AuIrLa₂ (R3̄m, rhombohedral); DFT-r2SCAN; unit cell volume (hexagonal axes, 12 atoms) 335.9 Å³
Ga₉ZrY₂ (P4/mmm, tetragonal); DFT-r2SCAN; volume of the unit cell (Z = 1) 220.8 Å³
BaMnGa (P4/nmm); DFT-r2SCAN; cell volume 170.2 Å³; number of formula units Z 2
CdSnO3 (R3c); PET-OMAD-S (machine-learned potential); unit-cell volume (hexagonal axes) 372.9 Å³; number of formula units Z 6
NbHfCN (R3m, rhombohedral); GAM; cell volume (hexagonal axes) 137.7 Å³; number of atoms in the cell 12
KCl₂ (I4/mmm, tetragonal); DFT-PBEsol; conventional cell volume 376.6 Å³; number of formula units Z 4
ThCr2Si2-type Co₂LaP₂ (I4/mmm, tetragonal); DFT-PBEsol; unit cell volume 153.8 Å³; number of formula units Z 2
AlCu₂Ru (Fm3̄m, cubic); PET-OMAD-S (machine-learned potential); volume of the unit cell 199.6 Å³; number of atoms in the cell 16
GaSe (Pmn21); vdW-DF-cx; cell volume V (Z = 4) 194.0 Å³
Ru₃WTi₂Ta₂ (P4mm, tetragonal); SevenNet-0 (machine-learned potential); unit-cell volume 126.5 Å³; number of atoms in the cell 8
Nb₂CS MAX phase; PET-OMAD-S (machine-learned potential); volume of the conventional unit cell (8 atoms) 107.0 Å³
ReRa₂NaO₆ (Fm3̄m, cubic); DFT-r2SCAN; conventional cell volume (Z = 4) 599.6 Å³